crystal & space group & case & functional & meta-GGA (r2SCAN) adsorption energy for *O [eV] & meta-GGA (r2SCAN) adsorption energy for *C [eV] & E$_{ads}$(C) − E$_{ads}$(O) (r2SCAN) [eV] \\
\hline
MnFeGa$_{2}$ & P4/mmm & (111) face & r2SCAN meta-GGA & -0.30 & 3.42 & 3.72 \\